VSnS4 in P2/c, sheet, 1 layer by PBEsol+DMFT → Sommerfeld coefficient γ 29.808 mJ/(mol K²)
cubic BaRuAl₃ in #221 by r2SCAN meta-GGA → distance to the convex hull 91 meV atom⁻¹, atomisation energy per atom 4.30 eV per atom, total DOS at the Fermi energy 0.37 per eV per atom, band-structure Sommerfeld coefficient γ_band 4.40 mJ/(mol K²), theoretical density 4.72 g/cm3
cubic Sc₄NiGa₁₂ in #229 by r2SCAN meta-GGA → distance to the convex hull 10 meV atom⁻¹, atomisation energy per atom 3.75 eV per atom, total DOS at the Fermi energy 0.23 per eV per atom, band-structure Sommerfeld coefficient γ_band 9.4 mJ/(mol K²), theoretical density 6.35 g/cm3
kieserite-type CoSeO₄·H₂O by r2SCAN+U → entropy of lattice vibrations at 50 K 10.8 J/(mol K), entropy of lattice vibrations at 100 K 38.7 J/(mol K), entropy of lattice vibrations at 200 K 98.1 J/(mol K), entropy of lattice vibrations at 298 K 147.6 J/(mol K), entropy of lattice vibrations at 600 K 261.0 J/(mol K), entropy of lattice vibrations at 1000 K 358.2 J/(mol K)
orthorhombic La₃ScMg₂ in #65 by r2SCAN meta-GGA → distance to the convex hull 49 meV atom⁻¹, atomisation energy per atom 3.25 eV per atom, total DOS at the Fermi energy 1.24 per eV per atom, band-structure Sommerfeld coefficient γ_band 17.46 mJ/(mol K²), theoretical density 4.47 g/cm3
orthorhombic Hf₂TiNiSi₄ in #25 by PBEsol+DMFT → Sommerfeld coefficient γ 9.472 mJ/(mol K²)
Sc2Fe2Al in Immm by r2SCAN meta-GGA → distance to the convex hull 133 meV atom⁻¹, atomisation energy per atom 4.35 eV per atom, total DOS at the Fermi energy 0.65 per eV per atom, band-structure Sommerfeld coefficient γ_band 7.70 mJ/(mol K²), theoretical density 4.48 g/cm3
trigonal Ca₂MgCu₆ in #164 by r2SCAN meta-GGA → distance to the convex hull 116 meV atom⁻¹, atomisation energy per atom 3.25 eV per atom, total DOS at the Fermi energy 0.47 per eV per atom, band-structure Sommerfeld coefficient γ_band 10.08 mJ/(mol K²), theoretical density 5.22 g/cm3
orthorhombic Mn₅Fe in #65 by r2SCAN meta-GGA → entropy of lattice vibrations at 50 K 10.8 J/(mol K), entropy of lattice vibrations at 100 K 49.2 J/(mol K), entropy of lattice vibrations at 200 K 124.8 J/(mol K), entropy of lattice vibrations at 298 K 178.2 J/(mol K), entropy of lattice vibrations at 600 K 279.0 J/(mol K), entropy of lattice vibrations at 1000 K 354.6 J/(mol K)
tetragonal SrCo₂Ga₂ in #139 by PBEsol+DMFT → Sommerfeld coefficient γ 3.095 mJ/(mol K²)
monoclinic CaPt₃In₆ in #11 by r2SCAN meta-GGA → distance to the convex hull 78 meV atom⁻¹, atomisation energy per atom 3.97 eV per atom, total DOS at the Fermi energy 0.37 per eV per atom, band-structure Sommerfeld coefficient γ_band 8.7 mJ/(mol K²), theoretical density 9.94 g/cm3, E_form (SOC) -0.599 eV per atom
MgIn14Sn in Amm2 by r2SCAN meta-GGA → atomisation energy per atom 2.41 eV per atom, total DOS at the Fermi energy 0.41 per eV per atom, band-structure Sommerfeld coefficient γ_band 15.4 mJ/(mol K²), theoretical density 7.00 g/cm3, E_form (SOC) 0.002 eV per atom